Simulation summary

At the DFT-HSE06 level, SrPd [Cmcm] shows a calculated band-gap energy of 0.00 eV.